First-principles data

Task: estimate the a dielectric-dependent hybrid with spin–orbit coupling result for the KxNa1−xSbO3 (x = 0.5)/KNbO3 interface grown on SrTiO3(001) (remark: this method failed a lab check: barrier for electrons).
Answer: electron barrier from the first layer into the second 0.997 eV

Task: estimate the HSE06 with spin–orbit coupling result for Cd0.75Mg0.25S0.5625Te0.4375/Hg0.6875Cd0.3125S0.5625Se0.4375 on CdS0.5625Se0.4375(001).
Answer: electron barrier from the first layer into the second -1.237 eV, hole barrier from the first layer into the second 0.237 eV, calculated first layer's gap 1.527 eV and calculated second layer's gap 0.527 eV

Task: estimate the HSE06 with spin–orbit coupling result for the ZnxCd1−xSe (x = 0.0625)/MgSe interface grown on Zn0.375Cd0.625Se(001).
Answer: electron barrier from the first layer into the second 1.25 eV, hole barrier from the first layer into the second 0.891 eV, calculated first layer's gap 1.38 eV and calculated second layer's gap 3.52 eV

Task: estimate the HSE06 with spin–orbit coupling result for the InxGa1−xAs (x = 0.375)/InxAl1−xAs (x = 0.3125) interface grown on In0.375Al0.625As(001).
Answer: electron barrier from the first layer into the second 0.763 eV, hole barrier from the first layer into the second 0.345 eV, calculated first layer's gap 0.726 eV and calculated second layer's gap 1.83 eV